DFT results

V5Se4(101) surface in I4/m, no. 87, 6.2 Å film / PBEsol+DMFT / electronic specific-heat coefficient γ 29.988 mJ/(mol K²)
Ru2Co3Pd2 in C2/m / PBEsol+DMFT / electronic specific-heat coefficient γ 65.471 mJ/(mol K²)
Mg2RhAl3 in R-3m, no. 166 / PBEsol+DMFT / electronic specific-heat coefficient γ 4.134 mJ/(mol K²)
TaTiMn4B2 in Amm2, no. 38, +1.6% uniaxial strain along [100] / PBEsol+DMFT / electronic specific-heat coefficient γ 33.608 mJ/(mol K²)
rhombohedral nickel carbide (Ni3C) / PBEsol+DMFT / electronic specific-heat coefficient γ 8.244 mJ/(mol K²)
RuSn2 in I4/mcm, no. 140 / PBEsol+DMFT / electronic specific-heat coefficient γ 4.884 mJ/(mol K²)
CaNi2P2 in I4/mmm, no. 139 / PBEsol+DMFT / electronic specific-heat coefficient γ 5.625 mJ/(mol K²)
YNi2Al3 in P6/mmm, no. 191, on the lattice of YPd2Al3 / PBEsol+DMFT / electronic specific-heat coefficient γ 8.292 mJ/(mol K²)
L21 TaCo2Ga, -2.4% biaxial strain in the (001) plane / PBEsol+DMFT / electronic specific-heat coefficient γ 24.240 mJ/(mol K²)
Y3NiAl3Ge2 in P-62m / PBEsol+DMFT / electronic specific-heat coefficient γ 9.711 mJ/(mol K²)
HfZrMoNi in P4mm, no. 99 / PBEsol+DMFT / electronic specific-heat coefficient γ 9.772 mJ/(mol K²)
Hf3NbS8 in R-3m / PBEsol+DMFT / electronic specific-heat coefficient γ 13.56 mJ/(mol K²)
B2 VRu / PBEsol+DMFT / electronic specific-heat coefficient γ 9.470 mJ/(mol K²)
MgMnNi2C in P4/mmm, no. 123 / PBEsol+DMFT (remark: not the ground state) / electronic specific-heat coefficient γ 43.885 mJ/(mol K²)
YNi2Sb2 in P4/nmm / PBEsol+DMFT / electronic specific-heat coefficient γ 6.025 mJ/(mol K²)
Na2VS2F in C2/m, no. 12, +3.38% shear strain between [010] and [100] / PBEsol+DMFT / electronic specific-heat coefficient γ 11.718 mJ/(mol K²)
Cr3NiN in P-4m2, no. 115 / PBEsol+DMFT / electronic specific-heat coefficient γ 22.275 mJ/(mol K²)
RbRuO3 in R-3m, no. 166 / PBEsol+DMFT / electronic specific-heat coefficient γ 7.475 mJ/(mol K²)
Cu2WS5 in C2/m, no. 12 / PBEsol+DMFT / electronic specific-heat coefficient γ 7.720 mJ/(mol K²)
Pt2Co4NiAl7 in Pm, no. 6 / PBEsol+DMFT / electronic specific-heat coefficient γ 49.57 mJ/(mol K²)
Ni3Se2 (trinickel diselenide) in Cmcm, no. 63 / PBEsol+DMFT / electronic specific-heat coefficient γ 14.170 mJ/(mol K²)
ZrCr2AlC2 in P63/mmc, no. 194 / PBEsol+DMFT / electronic specific-heat coefficient γ 38.742 mJ/(mol K²)
FeZn2 in Cmcm, no. 63 / PBEsol+DMFT / electronic specific-heat coefficient γ 54.69 mJ/(mol K²)
LuFe2Si2 in I4/mmm, no. 139 / PBEsol+DMFT / electronic specific-heat coefficient γ 15.530 mJ/(mol K²)